{"compound": "GeSc2Se2Te2", "space_group": "I-4m2", "method": "PET-MAD-S 1.6 (machine-learned potential)", "unit cell volume [Å³]": 367.0, "number of atoms in the cell": 14}
{"compound": "NBr3Cl2", "space_group": "R3m", "method": "r2SCAN+D3", "unit cell volume (hexagonal axes, 18 atoms) [Å³]": 478.1}
{"compound": "cubic K3VO4 (potassium orthovanadate)", "space_group": "P213", "method": "r2SCAN+U", "unit cell volume [Å³]": 565.4, "number of formula units Z": 4}
{"compound": "tetragonal KSe8", "space_group": "I-4m2", "method": "MACE-MPA-0 (machine-learned potential)", "unit cell volume [Å³]": 657.2, "number of formula units Z": 2}
{"compound": "orthorhombic KNa2AuO2", "space_group": "Imm2", "method": "PBE", "unit cell volume [Å³]": 253.8, "number of formula units Z": 2}
{"compound": "tetragonal Cs2AgInBr5Cl", "space_group": "I4mm", "method": "PBEsol", "unit cell volume [Å³]": 635.2, "number of atoms in the cell": 20}
{"compound": "monoclinic RbNaAsS3", "space_group": "C2/m", "method": "r2SCAN+rVV10", "unit cell volume [Å³]": 686.9, "number of atoms in the cell": 24}
{"compound": "monoclinic InAl3P4", "space_group": "Cm", "method": "PBEsol", "unit cell volume (16 atoms) [Å³]": 345.1, "volume per atom [Å³]": 21.57}
{"compound": "monoclinic B3O2F5", "space_group": "P21/c", "method": "r2SCAN", "unit cell volume (Z = 4) [Å³]": 473.2}
{"compound": "SrO4Br2", "space_group": "Ccce", "method": "PBEsol+D3(BJ)", "remark": "doubtful: it relaxed to a cell whose proportions differ from the given one's by over 8%", "unit cell volume (Z = 4) [Å³]": 437.8, "volume per atom [Å³]": 15.64}
{"compound": "tetragonal diplatinum silicide", "method": "PBEsol", "unit cell volume (6 atoms) [Å³]": 91.83}
{"compound": "thortveitite-type cadmium pyroarsenate", "method": "PBE", "unit cell volume [Å³]": 319.0, "number of atoms in the cell": 22}
{"compound": "tetragonal Hf2Ti2NbN5", "space_group": "I4mm", "method": "PBEsol", "unit cell volume (Z = 2) [Å³]": 209.3, "volume per atom [Å³]": 10.46}
{"compound": "tetragonal La2RhPdB2N2", "space_group": "P-4m2", "method": "r2SCAN", "unit cell volume (Z = 1) [Å³]": 113.7, "volume per atom [Å³]": 14.22}
{"compound": "hexagonal TaTi4N5", "space_group": "P-6m2", "method": "PBEsol", "unit cell volume [Å³]": 97.99, "number of atoms in the cell": 10, "volume per atom [Å³]": 9.799}
{"compound": "tetragonal HfPt8", "space_group": "I4/mmm", "method": "r2SCAN", "unit cell volume (Z = 2) [Å³]": 281.6}
{"compound": "monoclinic Y2MgGeO6", "space_group": "P21/c", "method": "PBE", "unit cell volume [Å³]": 225.6, "number of atoms in the cell": 20, "volume per atom [Å³]": 11.28}
{"compound": "monoclinic Na2ZrO3 (sodium zirconate)", "space_group": "C2/c", "method": "HSE06", "unit cell volume [Å³]": 289.9, "number of atoms in the cell": 24}
{"compound": "monoclinic Ca2YC6", "space_group": "C2/m", "method": "r2SCAN", "unit cell volume [Å³]": 274.5, "number of atoms in the cell": 18, "volume per atom [Å³]": 15.25}
{"compound": "tetragonal AlNiBN", "space_group": "P4/nmm", "method": "PBE", "unit cell volume [Å³]": 76.27, "number of formula units Z": 2, "volume per atom [Å³]": 9.534}
{"compound": "monoclinic Co3Ni3Sn4Te2S2", "space_group": "Cm", "method": "PBEsol", "unit cell volume (28 atoms) [Å³]": 466.8}
{"compound": "rhombohedral CsI3 (cesium triiodide)", "space_group": "R-3m", "method": "PBEsol", "unit cell volume (hexagonal axes) [Å³]": 542.5, "number of atoms in the cell": 12, "volume per atom [Å³]": 45.21}
{"compound": "rhombohedral GeBiTe2", "space_group": "R-3m", "method": "PBEsol", "unit cell volume (hexagonal axes, Z = 3) [Å³]": 341.7, "volume per atom [Å³]": 28.47}
{"compound": "B33 NiTi", "space_group": "Cmcm", "method": "TM", "unit cell volume (Z = 4) [Å³]": 107.4, "volume per atom [Å³]": 13.42}